Computed values

| Crystal | Space group | Functional | Unit cell volume [Å³] | Number of atoms in the cell | Volume per atom [Å³] |
|---|---|---|---|---|---|
| HfZr3O8 | C2/m | SevenNet-l3i5+D3(BJ) (machine-learned potential) | 311.9 | 24 | 13.00 |